First-principles data

| formula | space group | theory | electronic specific heat coefficient [mJ/(mol K²)] |
|---|---|---|---|
| PdNi3Sn3 | Cm | PBEsol+DMFT | 9.338 |
| MnTaTi | Imma | PBEsol+DMFT | 6.654 |